DFT results

Within r²SCAN+rVV10, orthorhombic Ga5P3Te3 (space group Pmm2) is found to have a volume of the conventional unit cell of 269.4 Å³ and a number of atoms in the cell of 11. Within BEEF-vdW, orthorhombic HfZr5GaSb2 (space group Amm2) is found to have a volume of the conventional unit cell of 396.2 Å³ and a number of formula units Z of 2. δ-molybdenum mononitride (space group P63mc) was studied in PET-OMAD-S (machine-learned potential), where its volume of the conventional unit cell (Z = 8) equals 157.1 Å³. Within r2SCAN, Ba2HgCdPb2 (space group P3m1) is found to have a volume of the conventional unit cell of 204.8 Å³ and a number of atoms in the cell of 6. Within r2SCAN, monoclinic Hg4Te2SSe (space group Cm) is found to have a volume of the conventional unit cell of 505.5 Å³ and a number of formula units Z of 2. Within r2SCAN, monoclinic CaIr2O5 (space group P2/m) is found to have a volume of the conventional unit cell (Z = 4) of 365.4 Å³ and a volume per atom of 11.42 Å³. Within HSE06, tetragonal AlHfNbO6 (space group P42nm) is found to have a volume of the conventional unit cell (Z = 2) of 197.6 Å³. Within r2SCAN, monoclinic Be2Ge5N8 (space group C2/m) is found to have a volume of the conventional unit cell (60 atoms) of 629.4 Å³. hexagonal Y2InGaO6 (space group P-6m2) was studied in PET-OMAD-S (machine-learned potential), where its volume of the conventional unit cell (10 atoms) equals 131.8 Å³. triclinic Pb2V2O5(SeO3)2 (space group P-1) was studied in PBE0, where its volume of the conventional unit cell equals 489.6 Å³ and its number of formula units Z equals 2. Within r2SCAN, triclinic Na5V3O8 (space group P1) is found to have a volume of the conventional unit cell of 170.2 Å³ and a number of atoms in the cell of 16. Within PBEsol, monoclinic HfZrTi2O8 (space group C2/m) is found to have a volume of the conventional unit cell of 274.5 Å³, a number of formula units Z of 2 and a volume per atom of 11.44 Å³.